First-principles data

r2SCAN+rVV10 gives HgPSeS2 (space group P-1) a cell volume V (10 atoms) of 243.4 Å³. rVV10 predicts that the scandium titanium sulfide Sc2TiS4 (space group Cmmm) has a unit cell volume of 272.3 Å³ and a number of formula units Z of 2. hybrid DFT (HSE06) predicts that LaTiO2N (space group I212121) has a unit cell volume of 243.0 Å³ and a number of formula units Z of 4. PET-OMat-S (machine-learned potential) gives CSi5N8 (space group I-4) a conventional cell volume of 253.8 Å³, a number of atoms in the cell of 28 and a volume per atom of 9.065 Å³. r2SCAN+rVV10 predicts that Ac2PdSb2Te2 (space group P4mm) has a unit cell volume of 214.5 Å³, a number of atoms in the cell of 7 and a volume per atom of 30.65 Å³. hybrid DFT (HSE06) predicts that AsRhF6 (space group R-3) has a cell volume (hexagonal axes) of 337.5 Å³ and a number of formula units Z of 3. MACE-MPA-0 (machine-learned potential) predicts that Hf5Sb4 (space group P63/mcm) has a unit cell volume of 392.0 Å³, a number of atoms in the cell of 18 and a volume per atom of 21.78 Å³. r2SCAN+D3(BJ) gives STe2 (space group Fmmm) a conventional cell volume of 351.0 Å³ and a number of atoms in the cell of 12.